Li1 N4 Sr2 Tc1 (P21/m); r2SCAN meta-GGA; distance to the next valence band: 0.21 eV